CaMgSi in Pnma was studied in revTPSS, where its longitudinal sound velocity equals 6.92 km/s, its shear wave velocity equals 4.33 km/s and its Debye temperature equals 500 K.